DFT results

germanium disulfide (GeS2) in Fd-3m by r²SCAN, harmonic, at constant volume -> molar heat capacity at constant volume at 298 K (harmonic, r²SCAN) 67.2 J/(mol K) [experiment: GeS2 (phase not stated): heat capacity 15.702 cal/(mol K) (298 K)]